Calculated properties

We ran EAM (force field) on MgMoPt₆ in P4/mmm and found that its bulk modulus B is 202 GPa.